Task: estimate the r2SCAN result for manganese metal [No. 229].
Answer: density 6.11 g/cm³
Experimentally, Mn (Im-3m) has a density of 6.24 g/cm³ (δ, high-temperature phase, first solid formed on freezing).

Task: estimate the r²SCAN+U result for Mo4O11F [No. 7].
Answer: density 4.45 g/cm³ and energy above competing phases 4 meV/atom

Task: estimate the PBEsol result for InBN2 [No. 160].
Answer: density 6.124 g/cm³, mean distance to the nearest neighbour 1.701 Å, lattice constant a 3.050 Å, lattice constant c 15.52 Å and mean distance from the In site to its 4 nearest neighbours 2.078 Å

Q: What does r2SCAN give for Ba2LaNi3O7 [No. 47]?
A: The density is 6.54 g/cm³, the energy above competing phases is 61 meV/atom, the cohesive energy is 5.38 eV/atom and the states at Fermi level is 0.10 per eV per atom.

Q: What does r²SCAN+rVV10 give for Ni2AlTe [No. 129]?
A: The density is 6.70 g/cm³, the energy above competing phases is 65 meV/atom, the cohesive energy is 4.41 eV/atom and the states at Fermi level is 0.71 per eV per atom.

Task: estimate the r2SCAN result for CePd2Zn3 [P6/mmm].
Answer: density 8.58 g/cm³

Task: estimate the r²SCAN+rVV10 result for Ga4SiGe3Te4 [No. 8].
Answer: density 5.231 g/cm³, mean distance to the nearest neighbour 2.494 Å, lattice constant a 23.45 Å, lattice constant b 4.036 Å, lattice constant c 6.979 Å and β of the conventional cell 95.69 °

Task: estimate the r2SCAN result for CuIn2GeO6 [No. 14].
Answer: density 6.69 g/cm³, energy above competing phases 21 meV/atom and cohesive energy 4.57 eV/atom

Q: What does r2SCAN give for vanadium dioxide(B)?
A: The density is 4.07 g/cm³, the energy above competing phases is -12 meV/atom, the cohesive energy is 6.09 eV/atom and the states at Fermi level is 0.30 per eV per atom.
Measurements on it find a density of 4.05 g/cm³ (VO2(B)). Measurements on VO2 (monoclinic, P21/c) find a cohesive energy of 5.9241 eV per atom (0 K).

Q: What does r²SCAN+rVV10 give for covellite cupric sulfide?
A: The density is 4.80 g/cm³, the energy above competing phases is 8 meV/atom, the cohesive energy is 3.89 eV/atom and the states at Fermi level is 0.27 per eV per atom.
As measured, it has a density of 4.681 g/cm³ (covellite) and a cohesive energy of 670.2 kJ/mol (298 K).

Q: What does r²SCAN+rVV10 give for amorphous La-Ti-Ge-O (cation ratio La:Ti:Ge = 46:28:26) (remark: a learned potential made the glass)?
A: The density is 5.246 g/cm³, the Young's modulus is 84.716 GPa, the mean coordination of the cations is 5.967, the mean bond length is 2.224 Å and the formation energy is -3.146 eV/atom.

Q: What does r²SCAN+D3(BJ) give for C12H14Cl2P2O8 [P-1]?
A: The density is 1.730 g/cm³, the mean distance to the nearest neighbour is 1.212 Å, the lattice constant a is 5.825 Å, the lattice constant b is 7.002 Å, the lattice constant c is 10.38 Å and the mean distance from the P site to its 3 nearest neighbours is 1.717 Å.